* Ti2CuIn (I4/mmm), element: Ti: r2SCAN, with a core hole mean Ti 2p3/2 BE (with core hole) 453.58 eV, site-to-site spread in Ti 2p3/2 binding energy (max − min) 0.33 eV